BEEF-vdW predicts that Zr3Ir (space group Pm-3n) has a D(E) averaged from about 0.4 eV below to about 0.4 eV above E_F of 1.256 states/eV per atom.
r2SCAN with HSE06 band edges gives As vacancy in NaW2O5(AsO4) (space group P212121) (remark: further charges may be stable) an ε(+/0) − E_v of 1.36 eV, an E_c − ε(+/0) of 1.86 eV, an ε(0/-) − E_v of 1.61 eV and an E_c − ε(0/-) of 1.61 eV.
r2SCAN+rVV10 predicts that ordered TaTe₀.₅S₁.₅ (space group Imm2) has an interband imaginary permittivity ε″ at 3 eV of 5.5 and an interband imaginary permittivity ε″ at 5 eV of 11.
DFT-r2SCAN gives AgPdRh₂Sc₄ (space group R3̄m) a spectral reflectance R(λ) at 450 nm of 31 %, a spectral reflectance R(λ) at 550 nm of 44 %, a spectral reflectance R(λ) at 633 nm of 54 % and a spectral reflectance R(λ) at 650 nm of 55 %.